First-principles data

crystal  space group  functional  electrons per atom (filled shells, Sn 5s)  band centre from the valence band top (filled shells, Sn 5s) [eV]  electrons per atom (filled shells, Sn 5p)  band centre from the valence band top (filled shells, Sn 5p) [eV]  electrons per atom (filled shells, Te 5s)  band centre from the valence band top (filled shells, Te 5s) [eV]
MgSnTeO6  P321  r2SCAN  0.6  -6.40  0.9  -3.88  0.7  -9.24